Calculations on In<sub>4</sub>CuO<sub>7</sub> in #12 with r2SCAN meta-GGA yield a cell volume (Z = 2) of 326.4 Å³.